Calculated properties

Compound; Space group; System; Theory; Remark; Result
BaBiSbO6; #163; Sb_Bi; r²SCAN with HSE06 band edges; -; "zero-phonon energy for electron capture at a centre of charge +1 2.45 eV; relaxation energy for electron capture in charge state +1 1.51 eV; average phonon energy ⟨ħω⟩ for electron trapping at a defect of charge +1 57 meV; HR factor S, lower limit (e⁻ capture, charge state +1) 26.2; configuration-coordinate crossing-point barrier for electron capture by the +1 charge state 0.15 eV; emission peak energy for radiative electron capture in charge state +1 0.94 eV"
Be2Sn2As3P; #5; O_P; r²SCAN with HSE06 band edges; further charges may be stable; "zero-phonon energy for electron capture at a centre of charge +1 1.14 eV; relaxation energy for electron capture in charge state +1 0.34 eV; average phonon energy ⟨ħω⟩ for electron trapping at a defect of charge +1 28 meV; HR factor S, lower limit (e⁻ capture, charge state +1) 11.9; configuration-coordinate crossing-point barrier for electron capture by the +1 charge state 0.49 eV; emission peak energy for radiative electron capture in charge state +1 0.81 eV"
LaSeF; #194; Vac_Se; r²SCAN with HSE06 band edges; further charges may be stable; "zero-phonon transition energy for hole capture by the q = +1 defect 2.30 eV; Franck–Condon shift for hole capture at charge +1 0.78 eV; mean energy of the phonons coupled to hole capture by a centre of charge +1 22 meV; lower-bound estimate of the Huang–Rhys parameter S for hole trapping in charge state +1 35.1; classical barrier ΔE_b for non-radiative hole capture in the +1 charge state 0.74 eV; vertical emission energy for radiative hole capture by the +1 state 1.52 eV"
α-MoO3; #62; F_O, site 4c at 0.09 0.25 0.52; hybrid DFT (HSE06); further charges may be stable; "zero-phonon transition energy for hole capture by the q = 0 defect 2.36 eV; Franck–Condon shift for hole capture at charge 0 0.57 eV; mean energy of the phonons coupled to hole capture by a centre of charge 0 91 meV; lower-bound estimate of the Huang–Rhys parameter S for hole trapping in charge state 0 6.3; classical barrier ΔE_b for non-radiative hole capture in the 0 charge state 1.40 eV; vertical emission energy for radiative hole capture by the 0 state 1.79 eV"